First-principles data

When CrB-type YSi [Cmcm] is calculated with DFT (PBEsol), the magnetic moment is 0.0 μ_B/atom.
We ran DFT (r2SCAN) on orthorhombic Nd2Ti2O5Se2 [Cmmm] and found that its static ε_r is 59.
When rhombohedral AuCuSn2 [R3] is calculated with TPSS (remark: doubtful: it includes the strain energy of another functional's geometry), the heat of formation is -0.1 eV per atom.
When Gd3Al11 [Immm] is calculated with DFT (r2SCAN), the mean atomic volume is 19 Å^3/atom.
We ran hybrid DFT (HSE06) on huntite-type YGa3(BO3)4 [R32] and found that its calculated band gap is 6.7 eV.
When tetragonal Cd2HgS3 [I-4m2] is calculated with DFT (PBEsol), the heat of formation is -0.5 eV per atom.
We ran r2SCAN+rVV10 on rhombohedral LaMo6Se8 [R-3] and found that its magnetic moment is 0.0 μ_B/atom.
We ran DFT (PBEsol) on osbornite (titanium(III) nitride) (uniaxially strained by +2.4% along [111], zero transverse strain) and found that its ρλ perpendicular to the c-axis is 5.926 10⁻¹⁶ Ω m², its out-of-plane (c-axis) ρλ product is 6.339 10⁻¹⁶ Ω m², its strain energy E_s is 8.427 meV per atom and its uniaxial stress (tension positive) is 11.95 GPa.